Computed values

With DFT (LDA), we obtain for orthorhombic AlAs₂Ga₂Sb [Imm2, No. 44] a unit-cell volume (Z = 2) of 289.8 Å³.

With DFT-r2SCAN, we obtain for rhombohedral Sc-Ni-Al compound Sc₃Ni₇Al₂ [R3̄m, No. 166] a cell volume V (hexagonal axes) of 488.5 Å³, a number of atoms in the cell of 36 and a volume per atom of 13.57 Å³.